Calculated properties

Formula, Space group, Method, Result
hexagonal Mn₆ZnP₄, #187, r2SCAN, resistivity times mean free path along worst axis 52.3 ×10⁻¹⁶ Ω m²
monoclinic Hf₂ZrNi₃PdAs₄, #6, r2SCAN, resistivity times mean free path along worst axis 213 ×10⁻¹⁶ Ω m²
LaMnCo2, R-3m, r2SCAN, resistivity times mean free path along worst axis 44.7 ×10⁻¹⁶ Ω m²
orthorhombic YMgB, #63, r2SCAN, resistivity times mean free path along worst axis 21.3 ×10⁻¹⁶ Ω m²
tetragonal CoNiP, #129, r2SCAN, resistivity times mean free path along worst axis 38.3 ×10⁻¹⁶ Ω m²
monoclinic AgRhSe₄, #10, r2SCAN, resistivity times mean free path along worst axis 349 ×10⁻¹⁶ Ω m²
orthorhombic VMo₃P₂, #71, r2SCAN, resistivity times mean free path along worst axis 13.8 ×10⁻¹⁶ Ω m²
tetragonal Ce₃Ni₂B₂N₃, #139, r2SCAN, resistivity times mean free path along worst axis 30.7 ×10⁻¹⁶ Ω m²; spin polarisation of current -47 %